At the PBEsol level, 10H-SiC (No. 156) (+1% strain applied along the [0001] axis) shows a lowest optical phonon at the zone centre (negative if imaginary) of 89.08 cm⁻¹, a mean electronic relative permittivity of 7.214, a long-wavelength refractive index (mean over directions) of 2.686 and a birefringence (extraordinary less ordinary index) of 0.067. Experiment gives unstrained SiC (hexagonal, P63mc) a refractive index of 2.68 (single crystal, at 495.9 nm, 298 K). Experiment gives unstrained SiC (phase not stated) a size of the birefringence of 0.043 (visible). Experiment gives unstrained SiC (α) an electronic permittivity of 6.7 (from n squared).
At the r2SCAN level, ordered GeS₀.₂Se₀.₄Te₀.₄ (No. 160) (remark: doubtful: it relaxed to a cell whose proportions differ from the given one's by over 8%) shows a lowest optical phonon at the zone centre (negative if imaginary) of 33.73 cm⁻¹, a mean electronic relative permittivity of 23.41 and a long-wavelength refractive index (mean over directions) of 4.838.